Task: estimate the r2SCAN+rVV10 result for C8H5F in P21/c.
Answer: hole mass (at 10° from [101]) 4.2 m_e, hole mass (along b) 5.0 m_e and hole mass (at 23° from [10−1]) 12 m_e